Simulation summary

Q: What does r2SCAN+rVV10 with HSE06 band edges give for a Sr-on-Mg antisite defect in strontium magnesium bismuth antimonide (Sr2MgBiSb) (space group Cmc2_1) (optimal growth conditions for forming the defect)?
A: The defect formation energy of the 0 charge state for EF at the valence band edge is 0.83 eV.

Q: What does r2SCAN+rVV10 give for F-43m CuCl(110) on F-43m AlP(110) (remark: this method missed its lab check)?
A: The valence band offset Ev(CuCl) − Ev(AlP) is 0.76 eV and the conduction band offset Ec(CuCl) − Ec(AlP) is -0.23 eV.

Task: estimate the r²SCAN result for Zr2ZnGa2 (space group C2/m).
Answer: zinc electric field gradient (Vzz) 2.92 ×10²¹ V/m², (Vxx − Vyy)/Vzz at the Zn site 0.65, Zn quadrupolar coupling constant CQ (absolute value) 8.62 MHz and highest pure quadrupole resonance frequency of zinc 2.42 MHz

Task: estimate the HSE result for the C–Zn complex (C_{As}–Zn_{Ga}) in zinc-blende gallium monoarsenide.
Answer: pairing energy (Fermi level at the valence band maximum, positive means attraction) -0.39 eV, pairing energy (Fermi level in the middle of the gap, positive means attraction) -0.39 eV, pairing energy (Fermi level at the conduction band minimum, positive means attraction) -0.39 eV and pairing energy (neutral pair from neutral constituents, positive means attraction) -0.39 eV

Task: estimate the r²SCAN result for TiIr3Ga2 intermetallic (space group P4/mmm).
Answer: reflectance at 450 nm 46 %, reflectance at 550 nm 50 %, reflectance at 633 nm 51 % and reflectance at 650 nm 52 %

Task: estimate the r2SCAN with HSE06 band edges result for an Y-on-Cu antisite defect in YCuOSe (space group P4/nmm) (optimal growth conditions for forming the defect).
Answer: defect formation energy of the -4 charge state for EF at the valence band edge 13.93 eV

Task: estimate the r²SCAN result for radium lead selenide (RaPbSe2) (space group Pmm2).
Answer: r2SCAN-calculated gap in the absence of spin-orbit effects 1.43 eV

Task: estimate the r²SCAN result for CoPt4Ni3Si4 (space group Pm).
Answer: a-axis length 5.881 Å, lattice parameter b 3.678 Å, c 7.029 Å, calculated density 12.32 g cm⁻³, average nearest-neighbor distance ⟨dNN⟩ 2.306 Å and conventional unit cell angle β 91.98 °